Task: estimate the r2SCAN result for open-framework silicon (Si24).
Answer: elastic constant C44 36.7 GPa, elastic constant C55 42.5 GPa and elastic constant C66 53.4 GPa

Task: estimate the r2SCAN result for La2RhIrAl4 (Amm2, No. 38).
Answer: ε2^inter(3 eV) 13 and ε2^inter(5 eV) 7.0

Task: estimate the r2SCAN+SOC result for rubidium manganese bromide (P63cm, No. 185).
Answer: magnetocrystalline anisotropy energy per unit volume -0.086 MJ/m³ and magnetocrystalline anisotropy (MCA) -0.083 meV per magnetic atom

Q: What does the RPA on formation and cohesion (on r2SCAN's orbitals) give for HfPt6In (Fm-3m)?
A: The atomisation energy per atom within the random phase approximation (RPA) is 6.08 eV atom⁻¹.

Task: estimate the r2SCAN result for W2CrMn (Fm-3m) (on the lattice of Nb2CrMn).
Answer: theoretical energy gap 0.0 eV

Task: estimate the r2SCAN+rVV10 result for cubic antiperovskite Ba3AsN.
Answer: bulk-to-shear modulus ratio 1.48, speed of longitudinal sound waves 3.98 km/s, transverse elastic wave velocity vt 2.37 km/s, vm 2.63 km/s, θ_Debye 248 K and lower limit of lattice thermal conductivity 0.49 W/mK

Task: estimate the r2SCAN+rVV10 result for Cr3MoSe8 (Pm, No. 6) (T/K = 600) (remark: metallic, and in good metals electrons carry most of the heat; the lattice part leaves out scattering by electrons, so may be too high).
Answer: phonon thermal conductivity along the a axis 14 W/mK, lattice thermal conductivity along [010] 16 W/mK and c-axis phonon thermal conductivity kph 0.97 W/mK

Q: What does HSE06 give for F_O in BaMo4O8(PO4)2 (I-42m, No. 121) (Wyckoff 8i, at 0.14 0.14 0.22 in direct coordinates)?
A: The charge-state transition level (+1/0) referenced to the VBM is 1.01 eV and the charge-state transition level (+1/0) under the CBM is 2.20 eV.